Calculated properties

IrP2 (space group P21/c), self-trapped hole | r2SCAN (remark: no self-trapped carrier was found) | trapping energy: 0.00 eV
RbLiHfS₃ (space group Cmcm), self-trapped hole (STH) | r2SCAN | trapping energy: 0.05 eV | energy level above the valence band maximum: 1.13 eV | lattice distortion energy: 1.08 eV
LaAs₂ (space group P2₁/c), self-trapped hole (STH) | r2SCAN+rVV10 (remark: no self-trapped carrier was found) | trapping energy: 0.00 eV
Al2CS (space group P-4m2), self-trapped hole | r2SCAN (remark: no self-trapped carrier was found) | trapping energy: 0.00 eV
Ir₃Si₅ (space group P2₁/c), self-trapped hole (STH) | r2SCAN (remark: no self-trapped carrier was found) | trapping energy: 0.00 eV
Cs2PtC2 (space group P-3m1), self-trapped hole | r2SCAN (remark: no self-trapped carrier was found) | trapping energy: 0.00 eV
Cu₃P₄S₃Br₃ (space group Pnma), self-localized electron | r2SCAN | trapping energy: 0.34 eV | Ec − Et: 0.84 eV | lattice distortion energy: 0.50 eV | hopping activation energy Ea: 0.34 eV
Al₂Si₂O₇ (space group C2/c), self-localized electron | r2SCAN | trapping energy: 0.02 eV | Ec − Et: 3.08 eV | lattice distortion energy: 3.06 eV
scheelite-type SrMoO4 (space group I41/a), self-trapped hole | r2SCAN | trapping energy: 0.53 eV | energy level above the valence band maximum: 1.79 eV | lattice distortion energy: 1.26 eV
Ga₂TeSe₂ (space group I4₁md), self-trapped hole (STH) | r2SCAN+rVV10 (remark: no self-trapped carrier was found) | trapping energy: 0.00 eV
half-Heusler ZrNiSn, self-trapped hole (STH) | r2SCAN (remark: no self-trapped carrier was found) | trapping energy: 0.00 eV
CdIn₄As₄Se (space group R3m), self-trapped hole (STH) | r2SCAN+rVV10 (remark: no self-trapped carrier was found) | trapping energy: 0.00 eV